First-principles data

At the r2SCAN+rVV10 level, rhombohedral SnK$_{3}$Br$_{6}$ [#148] shows a conventional cell volume (hexagonal axes, 60 atoms) of 2219 Å³.
According to HSEsol, cubic BiScPb$_{2}$O$_{6}$ [#225] has a unit cell volume (40 atoms) of 549.6 Å³ and a volume per atom of 13.74 Å³.
According to r2SCAN+rVV10, monoclinic Au$_{2}$Cs$_{6}$BrCl$_{3}$ [#12] has a unit cell volume of 1049 Å³, a number of formula units Z of 2 and a volume per atom of 43.70 Å³.
At the PET-OMat-S (machine-learned potential) level, rhombohedral WNi [#166] shows a volume of the unit cell (hexagonal axes) of 82.93 Å³ and a number of atoms in the cell of 6.
According to DFT (PBEsol), tetragonal CuTa [#123] has a unit cell volume of 29.10 Å³ and a number of formula units Z of 1.
According to DFT (r2SCAN), monoclinic In$_{4}$GaAs$_{5}$ [#8] has a conventional cell volume of 545.4 Å³, a number of formula units Z of 2 and a volume per atom of 27.27 Å³.
At the MACE-MPA-0 (machine-learned potential) level, orthorhombic Au$_{3}$Li$_{3}$Mn$_{2}$ [#47] (remark: not the ground state) shows a unit cell volume (8 atoms) of 128.6 Å³.
According to DFT (r2SCAN), B1 LiCl has a volume of the conventional unit cell of 132.0 Å³ and a number of formula units Z of 4.
At the r2SCAN+U level, hexagonal Ga$_{2}$Sc$_{4}$FeCu$_{5}$O$_{13}$ [#187] shows a unit cell volume (25 atoms) of 300.8 Å³.
According to DFT (r2SCAN), CaNiCo2O6 [Cm] has a unit cell volume (20 atoms) of 222.4 Å³.
According to r2SCAN+rVV10, triclinic Mo$_{2}$W$_{8}$V$_{2}$O$_{35}$ [#2] has a volume of the conventional unit cell (47 atoms) of 639.7 Å³.
At the DFT-LDA level, SnGe3 [P-4m2] shows a unit-cell volume of 98.07 Å³ and a number of formula units Z of 1.
According to r2SCAN+U, tetragonal MnNi$_{2}$F$_{6}$ [#136] has a volume of the conventional unit cell of 212.8 Å³, a number of formula units Z of 2 and a volume per atom of 11.82 Å³.
According to SevenNet-l3i5+D3(BJ) (machine-learned potential), rhombohedral Sb$_{2}$Se$_{2}$Te [#166] has a cell volume V (hexagonal axes) of 414.3 Å³ and a number of formula units Z of 3.
According to PET-OMat-S (machine-learned potential), Ti2FePd9 [P4/mmm] has a cell volume V of 179.6 Å³ and a number of atoms in the cell of 12.
At the DFT (PBE) level, orthorhombic BeNiB$_{2}$ [#38] shows a unit cell volume (Z = 2) of 62.16 Å³.